Computed values

| crystal | space group | system | method | result |
|---|---|---|---|---|
| fergusonite lutetium niobate | - | interstitial Ca | r2SCAN, against HSE06's band edges | E$_{C}$ − E$_{D}$ 0.84 eV; trap depth of the deepest defect level, relative to the nearest band edge 1.34 eV |
| AcH$_{2}$I | P$\bar{3}$m1 | O on the H site | r2SCAN+rVV10, against HSE06's band edges | E$_{C}$ − E$_{D}$ 2.04 eV; acceptor ionisation energy (E$_{A}$ − E$_{V}$) 1.48 eV; trap depth of the deepest defect level, relative to the nearest band edge 1.48 eV |